Calculated properties

When the V-Ir-Co compound V₂IrCo₂ in P4/mbm is calculated with r²SCAN, the unit cell volume (10 atoms) is 120.3 Å³ and the volume per atom is 12.03 Å³.
We ran PET-OMAD-S+D3(BJ) (machine-learned potential) on ordered Ga₀.₅Al₀.₅As in P3m1 and found that its unit cell volume is 265.4 Å³ and its number of atoms in the cell is 12.
We ran r²SCAN on In₄PAsBi₂ in P4̄2m and found that its unit cell volume is 259.3 Å³, its number of formula units Z is 1 and its volume per atom is 32.41 Å³.
We ran MACE-MPA-0 (machine-learned potential) on CsKSe (cesium potassium selenide) in P4₂/mmc and found that its unit cell volume (6 atoms) is 280.6 Å³ and its volume per atom is 46.77 Å³.